Simulation summary

ZrSeS in P$\bar{4}$m2, tetragonal, -0.5% uniaxial strain parallel to [100] by PET-MAD-S 1.6 (machine-learned potential) => volume per atom 25.2 Å^3/atom
CrAl in P4/nmm by r²SCAN => Cr 3d electron count per atom (filled states) 5.2, centre of gravity of the occupied Cr 3d states with respect to the Fermi energy -2.29 eV, Al 3p electron count per atom (filled states) 2.2, centre of gravity of the occupied Al 3p states with respect to the Fermi energy -4.03 eV
Ti$_3$SiO in Cmcm, orthorhombic by HSE06 => DOS near E$_F$ (about ±0.2 eV) 0.252 states/eV per atom
In2PSb in P-4m2, at 4.5 GPa by PBEsol => calculated band gap 0.00 eV
potassium lithium tungsten oxide KLiWO$_4$ in I$\bar{4}$, tetragonal by HSE06 => formation enthalpy -2.26 eV per atom
calcium copper platinum oxide CaCuPtO$_4$ in Imma, orthorhombic by PBEsol+DMFT => maximum PM-phase persistent d-shell moment 0.928 μ_B, largest unscreened (instantaneous) d-shell local moment 0.974 μ_B
NaTlGeCl$_4$ in P2$_1$/m, monoclinic by r²SCAN+rVV10 => average QTAIM atomic volume of Na 10.2 Å³, average QTAIM atomic volume of Tl 34.4 Å³, average QTAIM atomic volume of Ge 20.1 Å³, average QTAIM atomic volume of Cl 32.7 Å³
magnesium tin phosphide MgSnP$_2$ in I$\bar{4}$2d, tetragonal by r²SCAN => K$_0$ 63 GPa